Simulation summary

* TaO₂ in P3̄m1, #164: SCAN mean density of states in a window of roughly ±0.2 eV centred on E_F 0.702 states/eV per atom, average band velocity magnitude at E_F 3.119 10⁵ m/s
* NbMoSi₄ in C2/m, #12, at p = 1.5 GPa: DFT-HSE06 min. optical phonon freq. at Γ (imag. as negative) 204.5 cm⁻¹
* C₂₄H₂₀I₂N₄O₁₀ in P1̄, #2: r2SCAN+rVV10 electric field gradient V_zz at I 109 ×10²¹ V/m², EFG asymmetry parameter η at the I site 0.09, I quadrupolar coupling magnitude 1812 MHz, highest I NQR frequency 543 MHz
* FrRb(O₂)₂ in C2/m, #12: DFT-r2SCAN O-site μ_spin magnitude (incl. SOC) 0.32 μB, net spin moment μ_S from a spin-orbit calculation 2.00 μB per formula unit
* LuCuO₂ in R3̄m, #166, evaluated at temperature T = 600 K: DFT-r2SCAN phonon frequency at 50% of cumulative κ_lat (grain size 100 nm) 62 cm⁻¹, phonon frequency at 90% of cumulative κ_lat (grain size 100 nm) 169 cm⁻¹
* ScMg₈Pd₆ in R3̄, #148: DFT-r2SCAN optical dielectric constant (real part, 633 nm) -12, imaginary part of the dielectric function at 633 nm 11
* Tl₂ScGaCl₆ in R3̄, #148: r2SCAN+rVV10 Sc–Cl nearest-neighbor distance 2.48 Å, Ga–Cl nearest-neighbor distance 2.91 Å, Tl–Cl nearest-neighbor distance 3.18 Å
* LaTaN₃ in P1, #1: DFT-HSE06 calculated min. direct gap 2.45 eV, calculated band gap with SOC 2.26 eV, calculated E_g^dir (with SOC) 2.38 eV
* SrEuI₄ in P2/m, #10: r2SCAN+rVV10 CB effective mass m_n* within the layers 0.56 m₀, DOS effective mass m_d* of the conduction band 0.64 m₀, effective density of states in the conduction band at room temperature 1.3e+19 cm^-3, energy difference from the first conduction band to the next with the same spin 0.04 eV, opposite-spin CB edge relative to the overall CB minimum 0.32 eV, hole eff. mass 40 m₀
* Zr₄CuSnC₂ in P6̄m2, #187: DFT-r2SCAN magnetic moment 0.00 μB/atom
* Pd₃Bi₂S₂ in C2/m, #12: DFT-r2SCAN L* (CIELAB colour) 76, redness (a*) 2, CIELAB b* 0.00, C* (CIELAB color) 2
* Cu3Sn in P63/mmc, (0001) surface: DFT-r2SCAN surface energy γ 1.03 J m⁻²
* hexagonal BaAl2O4 in P63, Al 2p core level, reference: aluminium, in space group 225: DFT-r2SCAN BE relative to the VBM 71.08 eV, ΔBE -1.62 eV, initial-state shift -4.27 eV, final-state contribution to the core-level shift 2.65 eV
* CaAuInAl in C2/m: DFT-r2SCAN In quadrupolar coupling magnitude 116 MHz, highest In NQR frequency 18.4 MHz, electric field gradient V_zz at Al 1.12 ×10²¹ V/m², EFG asymmetry parameter η at the Al site 0.08, Al quadrupolar coupling magnitude 3.96 MHz, highest Al NQR frequency 1.19 MHz
* Rh₃Ga₂Al in P4/mmm, #123: DFT-r2SCAN maximum ρλ over the transport axes 17.2 ×10⁻¹⁶ Ω m²
* Ir2Pt6BeSi3 in Cmmm, (131) surface: DFT-r2SCAN surface energy γ 2.12 J m⁻²
* La₃Ag₄Zn₄ in Immm, #71: DFT-r2SCAN unscreened free-carrier plasma energy ħω_p 3.96 eV, lowest of the three principal unscreened plasma energies 3.72 eV, first (lowest) plasmon energy 10.88 eV, −Re(ε)/Im(ε) at a wavelength of 633 nm 0.84, solar energy absorption of an opaque layer 30 %, luminous transmittance of a 10 nm thick film 37 %
* Na₂CoCl₄ in Pnma, #62: r2SCAN+U and HSE06 low-frequency dielectric constant 4.6
* BaBe2Si2O7 in Pmn21, Ni on Be's site: r2SCAN with HSE06 band edges number of unpaired electrons per defect of charge +1 3, number of unpaired electrons per defect of charge 0 2, number of unpaired electrons per defect of charge -1 1, number of unpaired electrons per defect of charge -2 0.00, number of unpaired electrons per defect of charge -4 0.00
* YIrO₄ (101̄) in P2₁/c, #14, terminated by 2 O, with O beneath: DFT-r2SCAN work function φ 5.80 eV
* Cs₂CeSnS₄ in P2/m, #10: r2SCAN+rVV10 DOS effective mass m_d* of the conduction band 21 m₀, effective density of states in the conduction band at room temperature 2.3e+21 cm^-3, energy separation between the two lowest conduction bands 0.00 eV, hole eff. mass 1.1 m₀, m*_DOS,h 2.1 m₀, N_v at room temperature 7.4e+19 cm^-3
* Ti₂GaC MAX phase in P6₃/mmc, #194: DFT-r2SCAN volumetric mass density 5.41 g cm⁻³, signed distance to the hull of all other phases (positive above) -18 meV/atom, E_coh per atom 5.81 eV atom⁻¹, density of states at the Fermi energy 0.31 per eV per atom
* MgS₂C₂O₆F₆ in R3̄, #148, free-standing 2D crystal, N = 2 layers: r2SCAN+D3(BJ) valence band maximum below the vacuum level 8.35 eV
* Ag₂CdGeTe₂Se₂ in C2, #5, +1.5% biaxial strain in (100), no Poisson relaxation: HSE12 calculated minimum direct energy gap 0.928 eV